According to r²SCAN, the 193Ir Mössbauer resonance in half-Heusler TiIrSn has a δIS (Ir, rel. to Ir metal) of 1.12 mm/s and an Ir quadrupole splitting of 0.00 mm/s.
According to GGA-PBEsol, ScZrInGa [P4mm, no. 99] (remark: without LO-TO splitting) has a highest-frequency Γ mode without LO–TO splitting of 229 1/cm.
At the r²SCAN level, Ba4Au3Bi [I4/mmm, no. 139] shows a color coordinate L* of 75, a CIE a* of -8, a b* value of 16 and a CIELAB chroma C* of 18.
According to r²SCAN, Ti2CoGe2 [C2/m] has an average QTAIM charge of Ti of 1.35 e, an average QTAIM charge of Co of -0.86 e and an average QTAIM charge of Ge of -0.92 e.